DFT results

| compound | symmetry | system | theory | result |
|---|---|---|---|---|
| ScInS2 | P63/mmc | -4.5% biaxial strain in the (0001) plane, other dimensions held | DFT-PBEsol | lowest Γ-point phonon frequency excluding acoustic modes (imaginary reported as negative) 41.86 cm^-1 |
| CdI2-type SiS2 | P-3m1 | +3% biaxial strain in the (0001) plane | rVV10 | lowest Γ-point phonon frequency excluding acoustic modes (imaginary reported as negative) 218.4 cm^-1 |
| In2Ga3P2As3 | R3m | - | DFT-PBEsol | lowest Γ-point phonon frequency excluding acoustic modes (imaginary reported as negative) 36.97 cm^-1; average κL at 300 K 15.54 W/m·K; phonon thermal conductivity κph in the plane normal to c at 300 K 17.88 W/m·K; Tr(κL)/3 at 300 K with zero isotopic mass variance 15.67 W/m·K |
| RuPb2 | I4/mcm | - | DFT (r2SCAN) | lowest Γ-point phonon frequency excluding acoustic modes (imaginary reported as negative) 45.58 cm^-1 |